DFT results

TlCu7S4 in P4/n; r2SCAN shifted to the HSE06 gap; ordinary-ray index of refraction at a wavelength of 589 nm: 3.75; index of refraction for c-polarized light (589 nm): 4.08
triclinic C$_2$H$_7$CeO$_8$S in P$\bar{1}$, No. 2; r2SCAN+rVV10 shifted to the HSE06 gap; refractive index at 589 nm at 34° to the c axis: 1.54; refractive index at 589 nm in a direction 57° from the a axis: 1.60; refractive index n at 31° from [010] (λ = 589 nm): 1.60
monoclinic MoSc$_2$Sr$_3$O$_9$ in C2/m, No. 12; r2SCAN shifted to the HSE06 gap; refractive index at 589 nm at 27° to the c axis: 2.25; refractive index n$_b$ at 589 nm: 2.26; refractive index at 589 nm in a direction 46° from the a axis: 2.26
GaVBr4 in C2/m; r2SCAN+U+rVV10 shifted to the HSE06 gap; refractive index at 589 nm at 41° to the c axis: 2.29; refractive index n$_b$ at 589 nm: 2.46; refractive index at 589 nm in a direction 24° from the a axis: 2.80
rhombohedral PuSc$_6$O$_{12}$ in R$\bar{3}$, No. 148; r2SCAN shifted to the HSE06 gap; ordinary-ray index of refraction at a wavelength of 589 nm: 2.18; index of refraction for c-polarized light (589 nm): 2.11
Na5PaO5 in C2/m; r2SCAN shifted to the HSE06 gap; refractive index n$_b$ at 589 nm: 1.73; n$_a$(589 nm): 1.76; refractive index at 589 nm normal to the ab plane: 1.77
monoclinic KBS$_4$O$_{14}$ in Cc, No. 9; r2SCAN shifted to the HSE06 gap; refractive index n$_b$ at 589 nm: 1.53; refractive index at 589 nm at 5° to the c axis: 1.54; refractive index at 589 nm nearly normal to the bc plane: 1.55
triclinic NpFeZn$_2$O$_6$ in P$\bar{1}$, No. 2; r2SCAN+U shifted to the HSE06 gap; refractive index n at 25° from [010] (λ = 589 nm): 2.22; refractive index at 589 nm in a direction 50° from the a axis: 2.27; refractive index at 589 nm at 30° to the c axis: 2.36
monoclinic SnHgAg$_2$Te$_3$S in Cm, No. 8; r2SCAN+rVV10 shifted to the HSE06 gap; refractive index at 589 nm in a direction 4° from the a axis: 2.88; n (λ = 589 nm, E nearly ⊥ ab): 3.28; refractive index n$_b$ at 589 nm: 3.38
tetragonal HgMgTe$_2$ in I$\bar{4}$2d, No. 122; r2SCAN+rVV10 shifted to the HSE06 gap; ordinary-ray index of refraction at a wavelength of 589 nm: 3.20; index of refraction for c-polarized light (589 nm): 3.17
orthorhombic TlMgSb in Pnma, No. 62; r2SCAN+rVV10 shifted to the HSE06 gap; n$_a$(589 nm): 5.79; refractive index n$_b$ at 589 nm: 5.49; index of refraction for c-polarized light (589 nm): 5.94
monoclinic SrSnP$_2$O$_8$ in C2/c, No. 15; r2SCAN shifted to the HSE06 gap; refractive index at 589 nm at 11° to the c axis: 1.64; refractive index n$_b$ at 589 nm: 1.65; refractive index at 589 nm in a direction 37° from the a axis: 1.68
tetragonal Ca$_4$AsPO in I4mm, No. 107; r2SCAN shifted to the HSE06 gap; ordinary-ray index of refraction at a wavelength of 589 nm: 2.96; index of refraction for c-polarized light (589 nm): 2.74
hexagonal Tl$_3$OCl in P6$_3$/mmc, No. 194; r2SCAN+rVV10 shifted to the HSE06 gap; ordinary-ray index of refraction at a wavelength of 589 nm: 3.24; index of refraction for c-polarized light (589 nm): 2.78
monoclinic Pu$_2$YTl$_3$S$_6$ in C2/m, No. 12; r2SCAN+rVV10 shifted to the HSE06 gap; refractive index at 589 nm normal to the ab plane: 2.58; n$_a$(589 nm): 2.66; refractive index n$_b$ at 589 nm: 2.70
monoclinic UGaBr$_6$ in C2/m, No. 12; r2SCAN+rVV10 shifted to the HSE06 gap; refractive index at 589 nm at 18° to the c axis: 1.45; refractive index n at 9° from [010] (λ = 589 nm): 2.22; refractive index at 589 nm in a direction 35° from the a axis: 2.52
trigonal Mn$_2$TlCs$_3$Cl$_8$ in P$\bar{3}$m1, No. 164; r2SCAN+U+rVV10 shifted to the HSE06 gap; ordinary-ray index of refraction at a wavelength of 589 nm: 1.72; index of refraction for c-polarized light (589 nm): 1.77
monoclinic CaKPS$_4$ in P2$_1$/m, No. 11; r2SCAN+rVV10 shifted to the HSE06 gap; refractive index at 589 nm at 35° to the c axis: 2.11; refractive index n$_b$ at 589 nm: 2.14; refractive index at 589 nm in a direction 17° from the a axis: 2.17
tetragonal PbRaF$_4$ in P4/nmm, No. 129; r2SCAN+rVV10 shifted to the HSE06 gap; ordinary-ray index of refraction at a wavelength of 589 nm: 1.78; index of refraction for c-polarized light (589 nm): 1.76
monoclinic LiFeP$_2$O$_7$ (lithium iron(III) diphosphate) in P2$_1$, No. 4; r2SCAN+U shifted to the HSE06 gap; refractive index at 589 nm at 34° to the c axis: 1.69; refractive index n$_b$ at 589 nm: 1.73; refractive index at 589 nm in a direction 15° from the a axis: 1.74
NaLi2InCl6 in R3; r2SCAN shifted to the HSE06 gap; ordinary-ray index of refraction at a wavelength of 589 nm: 1.76; index of refraction for c-polarized light (589 nm): 1.75
Pb6B10O21 in P-1; r2SCAN shifted to the HSE06 gap; refractive index at 589 nm at 21° to the c axis: 1.91; refractive index n at 24° from [010] (λ = 589 nm): 1.97; refractive index at 589 nm in a direction 36° from the a axis: 1.98
monoclinic Bi$_2$TbTl$_3$S$_6$ in C2/m, No. 12; r2SCAN+rVV10 shifted to the HSE06 gap; refractive index n$_b$ at 589 nm: 3.77; refractive index at 589 nm at 52° to the c axis: 3.78; refractive index at 589 nm in a direction 35° from the a axis: 3.81
trigonal IrZnAgF$_6$ in P$\bar{3}$1c, No. 163; r2SCAN shifted to the HSE06 gap with spin–orbit coupling; ordinary-ray index of refraction at a wavelength of 589 nm: 1.67; index of refraction for c-polarized light (589 nm): 1.64
FrTlCl2 in R-3m; r2SCAN+rVV10 shifted to the HSE06 gap; ordinary-ray index of refraction at a wavelength of 589 nm: 1.86; index of refraction for c-polarized light (589 nm): 1.84
monoclinic SrGe$_2$Br$_6$ in P2$_1$/c, No. 14; r2SCAN+rVV10 shifted to the HSE06 gap; refractive index n$_b$ at 589 nm: 2.12; refractive index at 589 nm at 49° to the c axis: 2.17; refractive index at 589 nm in a direction 19° from the a axis: 2.21
LaAg3Cl6 in R-3; r2SCAN+rVV10 shifted to the HSE06 gap; ordinary-ray index of refraction at a wavelength of 589 nm: 1.92; index of refraction for c-polarized light (589 nm): 1.95
triclinic NiNaHP$_2$O$_7$ in P$\bar{1}$, No. 2; r2SCAN+U shifted to the HSE06 gap; refractive index n at 43° from [010] (λ = 589 nm): 1.62; refractive index at 589 nm at 22° to the c axis: 1.64; refractive index n at 49° from [010] (λ = 589 nm): 1.67
Tl2HgUI6 in P1; r2SCAN+U shifted to the HSE06 gap; refractive index n at 36° from [010] (λ = 589 nm): 2.10; refractive index at 589 nm at 28° to the c axis: 2.20; refractive index n at 54° from [010] (λ = 589 nm): 2.21
orthorhombic ScCuCaSeS$_2$ in Cmcm, No. 63; r2SCAN shifted to the HSE06 gap; n$_a$(589 nm): 2.89; refractive index n$_b$ at 589 nm: 2.79; index of refraction for c-polarized light (589 nm): 3.01
hexagonal Te (tellurium) in P6$_3$mc, No. 186; r2SCAN shifted to the HSE06 gap with spin–orbit coupling; ordinary-ray index of refraction at a wavelength of 589 nm: 3.60; index of refraction for c-polarized light (589 nm): 4.84; vs expt.: Te (P3121): refractive index = 4.8 (in the basal plane, below the absorption edge), refractive index = 6.3 (along c, below the absorption edge)
K2Bi2O5 in P1; r2SCAN shifted to the HSE06 gap; n (λ = 589 nm, E nearly ⊥ ab): 1.91; refractive index n at 16° from [010] (λ = 589 nm): 2.03; refractive index at 589 nm in a direction 42° from the a axis: 2.04